First-principles data

formula	space group	functional	result
akimotoite (magnesium metasilicate)	-	r2SCAN+D3(BJ)	volume of the conventional unit cell (hexagonal axes, 30 atoms) 259.6 Å³
SeTeZn₂	No. 115	SevenNet-l3i5 (machine-learned potential)	volume of the conventional unit cell (4 atoms) 106.1 Å³
InSe₄V	No. 14	MACE-MPA-0 (machine-learned potential)	volume of the conventional unit cell (Z = 2) 268.7 Å³
Ir₅MnNb₂	No. 38	DFT-r2SCAN	volume of the conventional unit cell 238.1 Å³; number of atoms in the cell 16; volume per atom 14.88 Å³
AgW	No. 65	DFT-PBEsol	volume of the conventional unit cell 63.90 Å³; number of formula units Z 2
Ni3Pb2S2	R-3m	DFT-r2SCAN	volume of the conventional unit cell (hexagonal axes) 375.3 Å³; number of formula units Z 3
CuSn2	I4/mcm	DFT-r2SCAN	volume of the conventional unit cell (12 atoms) 249.4 Å³
hafnium disulfide	No. 194	rev-vdW-DF2	volume of the conventional unit cell 131.9 Å³; number of formula units Z 2
AlB₂Sb₃	No. 44	vdW-DF	volume of the conventional unit cell (12 atoms) 277.1 Å³; volume per atom 23.09 Å³
AlGa₅In₂P₈	No. 156	GFN1-xTB (tight binding)	volume of the conventional unit cell 369.1 Å³; number of atoms in the cell 16
CdTe₃Zn₂	No. 156	DFT (LDA)	volume of the conventional unit cell 174.2 Å³; number of atoms in the cell 6; volume per atom 29.03 Å³
SrVF6	R-3m	DFT-PBEsol	volume of the conventional unit cell (hexagonal axes, 24 atoms) 303.5 Å³; volume per atom 12.64 Å³